First-principles data

When orthorhombic GeSeS in Pmm2 is calculated with r2SCAN + spin-orbit coupling (remark: The undoped crystal's own electrons and holes change the coefficient by 10 μV/K or more up to 10¹⁸ per cm³ at 300 K, up to 10¹⁹ at 600 K and up to 10²⁰ at 900 K, and the second set's often at heavier doping and lower temperature too. Those values, of which some even have their sign reversed, hang on the gap, and on giving electrons and holes the same relaxation time. r2SCAN usually makes a gap too narrow. HSE06 gives these bands a gap of 0.92 eV), the intrinsic a-axis conductivity per unit relaxation time (σ_a/τ) at room temperature is 0.012 ×10¹⁸ per Ω m s, the intrinsic a-axis conductivity per unit relaxation time (σ_a/τ) at T = 600 K is 0.63 ×10¹⁸ per Ω m s, the intrinsic a-axis conductivity per unit relaxation time (σ_a/τ) at T = 900 K is 3.0 ×10¹⁸ per Ω m s, the undoped conductivity σ along lattice vector b divided by scattering time τ at room temperature is 0.0043 ×10¹⁸ per Ω m s, the undoped conductivity σ along lattice vector b divided by scattering time τ at 600 K is 0.23 ×10¹⁸ per Ω m s and the undoped conductivity σ along lattice vector b divided by scattering time τ at 900 K is 1.2 ×10¹⁸ per Ω m s.

When BaSb3 in C2/m is calculated with HSE06 + spin-orbit coupling, the undoped electrical conductivity over relaxation time along the best-conducting direction at room temperature is 79 ×10¹⁸ per Ω m s, the undoped electrical conductivity over relaxation time along the best-conducting direction at 600 K is 81 ×10¹⁸ per Ω m s, the undoped electrical conductivity over relaxation time along the best-conducting direction at 900 K is 86 ×10¹⁸ per Ω m s, the undoped conductivity-to-relaxation-time ratio in the second most conductive principal direction at room temperature is 36 ×10¹⁸ per Ω m s, the undoped conductivity-to-relaxation-time ratio in the second most conductive principal direction at 600 K is 38 ×10¹⁸ per Ω m s and the undoped conductivity-to-relaxation-time ratio in the second most conductive principal direction at 900 K is 40 ×10¹⁸ per Ω m s.

We ran HSE06 + spin-orbit coupling on SrWON2 in P1 and found that its undoped electrical conductivity over relaxation time along the best-conducting direction at 900 K is 0.0031 ×10¹⁸ per Ω m s, its undoped conductivity-to-relaxation-time ratio in the second most conductive principal direction at 900 K is 0.0021 ×10¹⁸ per Ω m s and its undoped conductivity-to-relaxation-time ratio in the third most conductive principal direction at 900 K is 0.0010 ×10¹⁸ per Ω m s.

We ran r2SCAN + spin-orbit coupling on wurtzite GaSb (remark: The undoped crystal's own electrons and holes change the coefficient by 10 μV/K or more up to 10¹⁹ per cm³ at 600 K and up to 10¹⁹ at 900 K, and the second set's often at heavier doping and lower temperature too. Those values, of which some even have their sign reversed, hang on the gap, and on giving electrons and holes the same relaxation time. r2SCAN usually makes a gap too narrow. HSE06 gives these bands a gap of 0.50 eV) and found that its intrinsic a-axis conductivity per unit relaxation time (σ_a/τ) at room temperature is 0.016 ×10¹⁸ per Ω m s, its intrinsic a-axis conductivity per unit relaxation time (σ_a/τ) at T = 600 K is 0.39 ×10¹⁸ per Ω m s, its intrinsic a-axis conductivity per unit relaxation time (σ_a/τ) at T = 900 K is 1.5 ×10¹⁸ per Ω m s, its c-axis electrical conductivity per relaxation time σ/τ of the undoped material at room temperature is 0.0027 ×10¹⁸ per Ω m s, its c-axis electrical conductivity per relaxation time σ/τ of the undoped material at 600 K is 0.097 ×10¹⁸ per Ω m s and its c-axis electrical conductivity per relaxation time σ/τ of the undoped material at 900 K is 0.61 ×10¹⁸ per Ω m s.

When orthorhombic BaCaMgSbP in Cmc2₁ is calculated with HSE06 + spin-orbit coupling, the 600 K conductivity-to-relaxation-time ratio (undoped) is 4.9e-05 ×10¹⁸ per Ω m s and the 900 K conductivity-to-relaxation-time ratio (undoped) is 0.0041 ×10¹⁸ per Ω m s.

We ran r2SCAN + spin-orbit coupling on IrF3 in R-3c (remark: The undoped crystal's own electrons and holes change the coefficient by 10 μV/K or more up to 10¹⁸ per cm³ at 900 K, and the second set's often at heavier doping and lower temperature too. Those values hang on the gap, and on giving electrons and holes the same relaxation time. r2SCAN usually makes a gap too narrow. HSE06 gives these bands a gap of 3.11 eV) and found that its 900 K conductivity-to-relaxation-time ratio (undoped) is 0.0011 ×10¹⁸ per Ω m s.

When Ba2TiSe3S in Immm is calculated with r2SCAN + spin-orbit coupling (remark: The undoped crystal's own electrons and holes change the coefficient by 10 μV/K or more up to 10²⁰ per cm³ at 300 K, up to 10²⁰ at 600 K and up to 10²¹ at 900 K, and the second set's often at heavier doping and lower temperature too. Those values, of which some even have their sign reversed, hang on the gap, and on giving electrons and holes the same relaxation time. r2SCAN usually makes a gap too narrow. HSE06 gives these bands a gap of 0.36 eV), the 300 K conductivity-to-relaxation-time ratio (undoped) is 2.7 ×10¹⁸ per Ω m s, the 600 K conductivity-to-relaxation-time ratio (undoped) is 6.5 ×10¹⁸ per Ω m s and the 900 K conductivity-to-relaxation-time ratio (undoped) is 10 ×10¹⁸ per Ω m s.

When PdSe6Br2 in P-1 is calculated with r2SCAN + spin-orbit coupling (remark: The undoped crystal's own electrons and holes change the coefficient by 10 μV/K or more up to 10¹⁹ per cm³ at 900 K, and the second set's often at heavier doping and lower temperature too. Those values hang on the gap, and on giving electrons and holes the same relaxation time. r2SCAN usually makes a gap too narrow. HSE06 gives these bands a gap of 1.60 eV), the undoped electrical conductivity over relaxation time along the best-conducting direction at 600 K is 0.0027 ×10¹⁸ per Ω m s, the undoped electrical conductivity over relaxation time along the best-conducting direction at 900 K is 0.086 ×10¹⁸ per Ω m s, the undoped conductivity-to-relaxation-time ratio in the second most conductive principal direction at 600 K is 0.0010 ×10¹⁸ per Ω m s, the undoped conductivity-to-relaxation-time ratio in the second most conductive principal direction at 900 K is 0.034 ×10¹⁸ per Ω m s, the undoped conductivity-to-relaxation-time ratio in the third most conductive principal direction at 600 K is 0.00086 ×10¹⁸ per Ω m s and the undoped conductivity-to-relaxation-time ratio in the third most conductive principal direction at 900 K is 0.028 ×10¹⁸ per Ω m s.

When hexagonal CaZnGe in P6₃/mmc is calculated with r2SCAN + spin-orbit coupling (remark: The undoped crystal's own electrons and holes change the coefficient by 10 μV/K or more up to 10²⁰ per cm³ at 300 K, up to 10²⁰ at 600 K and up to 10²⁰ at 900 K, and the second set's often at heavier doping and lower temperature too. Those values, of which some even have their sign reversed, hang on the overlap, and on giving electrons and holes the same relaxation time. r2SCAN can close a real gap. HSE06 gives these bands no gap), the 300 K conductivity-to-relaxation-time ratio (undoped) is 29 ×10¹⁸ per Ω m s, the 600 K conductivity-to-relaxation-time ratio (undoped) is 35 ×10¹⁸ per Ω m s and the 900 K conductivity-to-relaxation-time ratio (undoped) is 43 ×10¹⁸ per Ω m s.

We ran HSE06 + spin-orbit coupling on trigonal HgGeSe in P3m1 and found that its intrinsic a-axis conductivity per unit relaxation time (σ_a/τ) at room temperature is 0.052 ×10¹⁸ per Ω m s, its intrinsic a-axis conductivity per unit relaxation time (σ_a/τ) at T = 600 K is 0.93 ×10¹⁸ per Ω m s, its intrinsic a-axis conductivity per unit relaxation time (σ_a/τ) at T = 900 K is 3.1 ×10¹⁸ per Ω m s, its c-axis electrical conductivity per relaxation time σ/τ of the undoped material at room temperature is 0.13 ×10¹⁸ per Ω m s, its c-axis electrical conductivity per relaxation time σ/τ of the undoped material at 600 K is 2.1 ×10¹⁸ per Ω m s and its c-axis electrical conductivity per relaxation time σ/τ of the undoped material at 900 K is 6.6 ×10¹⁸ per Ω m s.

When monoclinic ordered GeSe₀.₅S₀.₅ in P2₁/m is calculated with r2SCAN + spin-orbit coupling (remark: The undoped crystal's own electrons and holes change the coefficient by 10 μV/K or more up to 10¹⁸ per cm³ at 900 K, and the second set's often at heavier doping and lower temperature too. Those values hang on the gap, and on giving electrons and holes the same relaxation time. r2SCAN usually makes a gap too narrow. HSE06 gives these bands a gap of 1.52 eV), the 600 K conductivity-to-relaxation-time ratio (undoped) is 9.8e-05 ×10¹⁸ per Ω m s and the 900 K conductivity-to-relaxation-time ratio (undoped) is 0.0099 ×10¹⁸ per Ω m s.

When monoclinic BaSb₂ in P2₁/m is calculated with r2SCAN + spin-orbit coupling (remark: The undoped crystal's own electrons and holes change the coefficient by 10 μV/K or more up to 10²⁰ per cm³ at 300 K, up to 10²⁰ at 600 K and up to 10²⁰ at 900 K, and the second set's often at heavier doping and lower temperature too. Those values, of which some even have their sign reversed, hang on the overlap, and on giving electrons and holes the same relaxation time. r2SCAN can close a real gap. HSE06 gives these bands no gap), the 300 K conductivity-to-relaxation-time ratio (undoped) is 10 ×10¹⁸ per Ω m s, the 600 K conductivity-to-relaxation-time ratio (undoped) is 14 ×10¹⁸ per Ω m s and the 900 K conductivity-to-relaxation-time ratio (undoped) is 19 ×10¹⁸ per Ω m s.

When orthorhombic Sr₃In₅ in Cmcm is calculated with HSE06 + spin-orbit coupling, the 300 K conductivity-to-relaxation-time ratio (undoped) is 140 ×10¹⁸ per Ω m s, the 600 K conductivity-to-relaxation-time ratio (undoped) is 140 ×10¹⁸ per Ω m s and the 900 K conductivity-to-relaxation-time ratio (undoped) is 130 ×10¹⁸ per Ω m s.

When orthorhombic Ba₂YGaTe₅ in Cmc2₁ is calculated with r2SCAN + spin-orbit coupling (remark: The undoped crystal's own electrons and holes change the coefficient by 10 μV/K or more up to 10¹⁸ per cm³ at 600 K and up to 10¹⁹ at 900 K, and the second set's often at heavier doping and lower temperature too. Those values, of which some even have their sign reversed, hang on the gap, and on giving electrons and holes the same relaxation time. r2SCAN usually makes a gap too narrow. HSE06 gives these bands a gap of 0.82 eV), the c-axis electrical conductivity per relaxation time σ/τ of the undoped material at room temperature is 6.7e-05 ×10¹⁸ per Ω m s, the c-axis electrical conductivity per relaxation time σ/τ of the undoped material at 600 K is 0.023 ×10¹⁸ per Ω m s and the c-axis electrical conductivity per relaxation time σ/τ of the undoped material at 900 K is 0.20 ×10¹⁸ per Ω m s.

When trigonal Ge₃Te₂Se in P-3m1 is calculated with HSE06 + spin-orbit coupling, the 900 K conductivity-to-relaxation-time ratio (undoped) is 2.5 ×10¹⁸ per Ω m s.

We ran HSE06 + spin-orbit coupling on monoclinic InSb₂S₄F in C2/m and found that its 900 K conductivity-to-relaxation-time ratio (undoped) is 8e-05 ×10¹⁸ per Ω m s.